formula, space group, case, functional, remark, impurity solution energy relative to its pure element [eV]
Ni3B, Pnma, dilute Al solute, r2SCAN meta-GGA, it replaces Ni; with a chemical potential of -0.1 eV for the replaced atom, -1.06
Ni3PtSi4, P21/m, dilute As solute, r2SCAN meta-GGA, it replaces Si; with a chemical potential of -0.31 eV for the replaced atom, 0.37